{"formula": "CrB-type NiB", "xc": "r2SCAN", "unit cell volume [Å³]": 63.20, "number of atoms in the cell": 8, "volume per atom [Å³]": 7.900}
{"formula": "Co₃Cu₄Al₅", "sg": "#35", "xc": "PBEsol", "unit cell volume (Z = 2) [Å³]": 306.7}
{"formula": "Mn2Pd4InBi", "sg": "R-3m", "xc": "PBEsol", "unit cell volume (hexagonal axes) [Å³]": 394.9, "number of formula units Z": 3}
{"formula": "ScGaY₂N₄", "sg": "#65", "xc": "r2SCAN", "unit cell volume [Å³]": 206.4, "number of formula units Z": 2}
{"formula": "Rb₄BaSi₃O₉", "sg": "#40", "xc": "r2SCAN", "unit cell volume (68 atoms) [Å³]": 1157}
{"formula": "GeSi₁₀C", "sg": "#156", "xc": "LDA", "unit cell volume (12 atoms) [Å³]": 217.4, "volume per atom [Å³]": 18.12}
{"formula": "BaCdS2", "sg": "Cmcm", "xc": "r2SCAN", "unit cell volume (Z = 4) [Å³]": 443.0, "volume per atom [Å³]": 27.69}
{"formula": "Cu₂Sn₂AsP₂Sb", "sg": "#5", "xc": "r2SCAN", "unit cell volume [Å³]": 377.5, "number of formula units Z": 2}